compound & symmetry & theory & compression modulus [GPa] \\
\hline
AlZn3Pt4La2 & No. 115 & r2SCAN & 122 \\